{"formula": "Rh-Pd-Al compound RhPdAl2", "sg": "P4/mmm", "xc": "DFT (r2SCAN)", "avg. Bader charge (Rh) [e]": -2.26, "avg. Bader charge (Pd) [e]": -1.66, "avg. Bader charge (Al) [e]": 1.96}